Crystal & Space group & Functional & Remark & Result \\
\hline
Cr3Pt5 & Cmmm & DFT (PBEsol) & doubtful & volume of the unit cell (Z = 2) 224.3 Å³; volume per atom 14.02 Å³ \\
Ag$_{2}$Al & C2/m & SG4 & - & volume of the conventional unit cell 194.3 Å³; number of formula units Z 4 \\
orthorhombic GeS2 & Fdd2 & DFT (PBEsol) & - & unit cell volume (72 atoms) 1893 Å³ \\
LaAu$_{5}$ & F$\bar{4}$3m & PET-MAD-S 1.6 (machine-learned potential) & - & cell volume (24 atoms) 493.5 Å³; volume per atom 20.56 Å³ \\
CaCu2Ga & R-3m & PET-OMAD-S (machine-learned potential) & - & unit cell volume (hexagonal axes) 221.2 Å³; number of formula units Z 3 \\
NaTl2NpBr6 & P21/c & r2SCAN+U & - & unit-cell volume (20 atoms) 690.4 Å³ \\
perovskite CdVO$_{3}$ & Pnma & r2SCAN meta-GGA & - & unit cell volume (Z = 4) 211.2 Å³; volume per atom 10.56 Å³ \\
AgHgNO$_{3}$ & Cm & r2SCAN+D4 & - & cell volume 179.4 Å³; number of atoms in the cell 12 \\
In$_{2}$Ga$_{2}$As$_{3}$Sb & Cm & DFT (PBE) & - & unit cell volume (16 atoms) 450.0 Å³ \\
K$_{5}$LiS$_{6}$ & Amm2 & PET-OMAD-S (machine-learned potential) & - & volume of the unit cell (24 atoms) 665.4 Å³ \\
α-CsCl & Pm-3m & MS2 & - & unit cell volume 70.53 Å³; number of atoms in the cell 2 \\
CsCeNi$_{4}$As$_{4}$ & P4/mmm & r2SCAN meta-GGA & - & cell volume V 199.0 Å³; number of atoms in the cell 10; volume per atom 19.90 Å³ \\
Ga$_{3}$P$_{2}$As & P3m1 & r2SCAN meta-GGA & - & unit-cell volume 127.9 Å³; number of atoms in the cell 6; volume per atom 21.31 Å³ \\
Ni$_{2}$GaAl$_{2}$Si & P$\bar{4}$m2 & r2SCAN meta-GGA & - & unit cell volume 85.44 Å³; number of atoms in the cell 6 \\
cesium hexafluorogermanate & Fm$\bar{3}$m & r2SCAN meta-GGA & - & volume of the conventional unit cell 715.6 Å³; number of formula units Z 4 \\
AgSnSb & F$\bar{4}$3m & revTPSS & - & conventional cell volume (12 atoms) 306.4 Å³; volume per atom 25.53 Å³ \\
Y$_{4}$Hf$_{3}$ZrAs$_{4}$ & C2/m & PET-OMat-S (machine-learned potential) & - & cell volume V 529.3 Å³; number of atoms in the cell 24 \\
AlB$_{3}$P$_{3}$As & Pm & GFN1-xTB (tight binding) & - & cell volume (8 atoms) 115.8 Å³ \\
NiReO$_{4}$ & P2/c & r2SCAN meta-GGA & - & unit cell volume 124.9 Å³; number of formula units Z 2 \\
Cs$_{2}$FeCdC$_{6}$N$_{6}$ & Fm$\bar{3}$m & SevenNet-0 (machine-learned potential) & - & unit cell volume (64 atoms) 1256 Å³; volume per atom 19.62 Å³ \\
LiYCoN2 & P21/c & r2SCAN meta-GGA & - & conventional cell volume (20 atoms) 226.8 Å³ \\
TaTi$_{2}$C & P6$_{3}$/mmc & r2SCAN meta-GGA & - & volume of the conventional unit cell 114.3 Å³; number of formula units Z 2 \\
LiSnBr3 & Cmc21 & r2SCAN+rVV10 & - & unit cell volume 625.0 Å³; number of formula units Z 4 \\
Mg$_{3}$O$_{2}$Se & P$\bar{3}$m1 & WC & - & unit cell volume 78.18 Å³; number of formula units Z 1 \\